compound, space group, case, method, remark, result
LiHgSnI3, P2_1/m, -, r²SCAN+rVV10, -, principal EFG component Vzz at the Li site 0.034 ×10²¹ V/m²; asymmetry parameter η of the Li EFG tensor 0.57; abs(CQ) for Li 0.032 MHz; position of the highest-frequency peak in the lithium NQR spectrum 0.017 MHz; principal EFG component Vzz at the Sn site 2.36 ×10²¹ V/m²; asymmetry parameter η of the Sn EFG tensor 0.27
Tl4NpO5, I4/m, -, Boltzmann equation in r²SCAN+rVV10, without scattering by spins, anisotropy factor κ_lat(max)/κ_lat(min) at T = 300 K from the BTE with the r2SCAN meta-GGA 1.76; smallest eigenvalue of the κL tensor at 300 K (r2SCAN-BTE) 1.07 W/mK; average lattice thermal conductivity at 300 K (r2SCAN+rVV10) 1.34 W/mK
KGaOS, Pmm2, on the lattice of KGaOSe, r²SCAN+D4, -, calculated energy band gap 0.00 eV
MgIn4SnS8, R3m, -, DFT (r2SCAN), -, first moment of the normalized magnesium partial phonon density of states 231 cm-1; first moment of the normalized indium partial phonon density of states 110 cm-1; first moment of the normalized tin partial phonon density of states 102 cm-1; first moment of the normalized sulfur partial phonon density of states 218 cm-1